Calculated properties

TcN (space group R3m) was studied in DFT-r2SCAN, where its compression modulus equals 272 GPa.